[r2SCAN meta-GGA] monoclinic NaCrOF2 in C2/c: volume of the unit cell = 218.0 Å³, number of atoms in the cell = 20, volume per atom = 10.90 Å³
[DFT (PBE)] rhombohedral LiYTe2 in R3m: unit cell volume (hexagonal axes) = 450.4 Å³, number of formula units Z = 3
[r2SCAN+rVV10] cubic ordered Rb0.5K0.5Au in Fm-3m: unit cell volume (16 atoms) = 494.6 Å³
[r2SCAN meta-GGA] triclinic CaTi2Te5 in P-1: cell volume (80 atoms) = 2406 Å³, volume per atom = 30.07 Å³
[HSE06 hybrid DFT] trigonal Li3Ag2HgAt6 in P31m: conventional cell volume = 477.4 Å³, number of formula units Z = 1, volume per atom = 39.78 Å³
[rev-vdW-DF2] monoclinic K2Ta3Cl9 in C2/m: cell volume (Z = 4) = 1399 Å³
[BEEF-vdW] monoclinic Au2CdSiSeTe3 in Cm: conventional cell volume = 493.6 Å³, number of atoms in the cell = 16
[DFT (PBE)] orthorhombic WMo3 in Cmmm: cell volume V = 126.7 Å³, number of formula units Z = 2
[DFT (PBEsol)] LuScOs4 in P63mc: cell volume (12 atoms) = 199.9 Å³
[r2SCAN meta-GGA] hexagonal Ti2ZnO in P6_3/mmc: unit-cell volume (8 atoms) = 102.8 Å³, volume per atom = 12.85 Å³
[MS2] CsSCN in Pnma: volume of the unit cell (16 atoms) = 431.8 Å³
[DFT (PBE)] PtNi5 in Cmmm: unit cell volume (12 atoms) = 141.1 Å³
[r2SCAN+rVV10] trigonal RePtSe2Te2 in P-3m1: unit-cell volume (6 atoms) = 140.0 Å³
[DFT (PBE)] cubic SnSi2 in Fm-3m: volume of the unit cell (Z = 4) = 282.9 Å³
[r2SCAN meta-GGA] NiAu5Zn4 in P4/mmm: unit cell volume = 152.4 Å³, number of atoms in the cell = 10, volume per atom = 15.24 Å³
[r2SCAN meta-GGA] tetragonal AgInSnTe4 in I-4: unit-cell volume = 492.3 Å³, number of formula units Z = 2, volume per atom = 35.16 Å³
[DFT (PBEsol)] tetragonal YGaCu2O2Se2 in P4mm: volume of the conventional unit cell (Z = 1) = 121.8 Å³
[TM] orthorhombic Ba2Ag2Al in Immm: conventional cell volume = 289.2 Å³, number of atoms in the cell = 10, volume per atom = 28.92 Å³
[r2SCAN+rVV10] NaPbYBr6 in P-31c: unit cell volume = 588.2 Å³, number of atoms in the cell = 18
[PET-OMAD-S (machine-learned potential)] tetragonal Sr3ZnN2O in P4/mmm: volume of the conventional unit cell = 125.9 Å³, number of formula units Z = 1
[r2SCAN meta-GGA] tetragonal CsO2: conventional cell volume = 138.5 Å³, number of formula units Z = 2, volume per atom = 23.08 Å³
[GFN1-xTB (tight binding)] orthorhombic Ga3P2As in C222_1: volume of the conventional unit cell = 550.3 Å³, number of atoms in the cell = 24
[r2SCAN meta-GGA] tetragonal TiRuRh6 in P4/mmm: cell volume V (8 atoms) = 111.0 Å³, volume per atom = 13.87 Å³
[DFT (PBE)] monoclinic PbSiO3 in P2_1/c: unit-cell volume (Z = 4) = 339.4 Å³, volume per atom = 16.97 Å³